r2SCAN gives Ba$_6$IrF (#148) a μ_Ir of 0.12 Bohr magnetons.
r2SCAN+rVV10+SOC predicts that Mg$_4$Pt$_2$PdZn (#166) has a volume per atom of 15.6 Å³ per atom.
r2SCAN shifted to the HSE06 gap gives Na$_4$TlIn$_3$O$_8$ (#166) a n(0) of 1.93, an electronic contribution to the dielectric constant of 3.72, a real part of the complex refractive index at 589 nm of 1.99, a zero-frequency electronic birefringence Δn(0) of 0.090, a refractive-index anisotropy at 589 nm of 0.099 and an Abbe number V$_d$ of 20.
r2SCAN predicts that Cr3As (Pm-3n) has a near-Fermi-level density of states (DOS, window half-width ≈ 0.2 eV) of 0.757 states/eV per atom.